- Ba2SrWO6 (space group C2/m), La_Sr: r2SCAN with HSE06 band edges (remark: further charges may be stable) number of unpaired electrons in the +1 charge state 0.00, number of unpaired electrons in the 0 charge state 1
- diamond (C), Sn_C: r2SCAN with HSE06 band edges number of unpaired electrons in the +1 charge state 1, number of unpaired electrons in the 0 charge state 0.00